Sr$_2$OS [R-3m, No. 166] by HSEsol => volume of the unit cell (hexagonal axes, Z = 3) 255.7 Å³
InAl$_2$S$_3$ [C2/m, No. 12] by HSE06+D3(BJ) => unit-cell volume 539.0 Å³, number of formula units Z 4
Cd$_2$HgZnS$_4$ [R3m, No. 160] by DFT-PBEsol => unit-cell volume (hexagonal axes, 24 atoms) 564.7 Å³
AgPb [Pm-3m] by PET-OMat-S (machine-learned potential) => volume of the unit cell (2 atoms) 49.00 Å³, volume per atom 24.50 Å³
KEuFeO$_3$ [Cmcm, No. 63] by r2SCAN+U => unit cell volume 427.7 Å³, number of atoms in the cell 24
Ti$_3$Rh$_5$ [Pbam, No. 55] by DFT-PBE => unit cell volume (16 atoms) 234.0 Å³, volume per atom 14.62 Å³
ZrNbGa [I4/mmm, No. 139] by DFT (r2SCAN) => volume of the unit cell (12 atoms) 226.6 Å³
K$_2$PtSe$_2$ [Immm, No. 71] by PET-MAD-S 1.6+D3(BJ) (machine-learned potential) => volume of the unit cell 263.2 Å³, number of atoms in the cell 10, volume per atom 26.32 Å³
ZnPtCrO3 [P-1] by r2SCAN+U => unit-cell volume 132.6 Å³, number of formula units Z 2
CaFAt [P4/nmm] by rVV10 => volume of the conventional unit cell (6 atoms) 154.9 Å³
NaTlSe$_2$ [P-6m2, No. 187] by WC => volume of the conventional unit cell (4 atoms) 113.0 Å³
Ca$_{10}$MgCd [I4/mmm, No. 139] by DFT (LDA) => cell volume V (24 atoms) 861.4 Å³
GaAl$_2$BN$_4$ [Pmm2, No. 25] by rev-vdW-DF2 => unit cell volume (8 atoms) 108.1 Å³
Ga2Sb2Te5Se [Cm] by HSE06+D3(BJ) => cell volume 606.8 Å³, number of atoms in the cell 20, volume per atom 30.34 Å³
Dy$_2$SiTe [Fd-3m, No. 227] by DFT (r2SCAN) => cell volume V 1750 Å³, number of formula units Z 16
α2-Ti$_3$Al by DFT-PBEsol => unit-cell volume (Z = 2) 129.1 Å³